Computed values

Compound, Space group, Case, Functional, Remark, Result
orthorhombic PbMnO(BO3), "Pnma, no. 62", -, r2SCAN + SOC, -, total spin magnetisation (μ₀M_spin) 0.53 T
UZr2F12, C2/m, -, r2SCAN+U, -, first-neighbor distance r(Zr–F) 2.01 angstrom; first-neighbor distance r(U–F) 2.29 angstrom
orthorhombic Y2AgIn2, "Amm2, no. 38", -, r²SCAN, -, unscreened free-carrier plasma energy ħω_p 3.90 eV; minimum unscreened plasma energy over polarizations 3.34 eV; lowest plasmon energy ħω_pl 12.19 eV; opaque-surface solar absorptance α_sol 46 %; luminous transmittance T_lum for a 10 nm thin film 31 %; spectral width of the hyperbolic regime 0.00 eV
MgTi4Mn2, R-3m, (02-21) surface, r²SCAN, -, E_surf 1.9 J m-2
CaAg6Cd6, Immm, -, r2SCAN+rVV10, -, modulus of rigidity 26 GPa; Young's modulus E 70 GPa
trigonal CsPmGeBr6, "P312, no. 149", -, r2SCAN+rVV10 shifted to the HSE06 gap, -, real part of the refractive index at 589 nm with the electric field perpendicular to c 1.97; refractive index at 589 nm for light polarized along c 1.92
orthorhombic SbC2N2F5, "Cmcm, no. 63", -, HSE06+D3, -, computed smallest valence-to-conduction band separation at the same k-point 6.58 eV; density ρ 2.68 g/cm^3; energy relative to the most stable decomposition products 378 meV atom⁻¹
cubic Mn2FeGa, "Fm-3m, no. 225", "neutral manganese-site vacancy, 32-atom cell, from the pure elements", mBEEF, doubtful: it includes the strain energy of another functional's geometry, E_form 1.1 eV
orthorhombic Hf2Rh5Ir, "Pbam, no. 55", -, r²SCAN, -, "Hf 5d orbital occupancy per atom 2.9; hafnium 5d band centre (filled states only, Fermi level at zero) -2.96 eV; Rh 4d orbital occupancy per atom 8.2; rhodium 4d band centre (filled states only, Fermi level at zero) -2.63 eV; Ir 5d orbital occupancy per atom 7.9; iridium 5d band centre (filled states only, Fermi level at zero) -2.93 eV"
SmAgPb, P63mc, -, HSE06, -, ratio of electrical conductivity to relaxation time at 300 K without doping 66 ×10¹⁸ per Ω m s; ratio of electrical conductivity to relaxation time at 600 K without doping 67 ×10¹⁸ per Ω m s; ratio of electrical conductivity to relaxation time at 900 K without doping 68 ×10¹⁸ per Ω m s
tetragonal La2Rh4PdSb3, "P-4m2, no. 115", -, r²SCAN, -, modulus of rigidity 30.1 GPa; Young's modulus E 83.8 GPa; Poisson's ratio 0.39; density ρ 9.20 g/cm^3; bulk modulus of elasticity 126 GPa; universal anisotropy index A^U 0.92
triclinic Li2HgGa2Cl6, "P-1, no. 2", -, r2SCAN+rVV10, -, electric field gradient V_zz at Li 0.064 ×10²¹ V/m²; unsigned quadrupole coupling constant (QCC) of Li 0.062 MHz; Li NQR frequency ν_NQR (highest line) 0.032 MHz; electric field gradient V_zz at Ga -10.6 ×10²¹ V/m²; electric field gradient asymmetry η at the gallium nucleus 0.43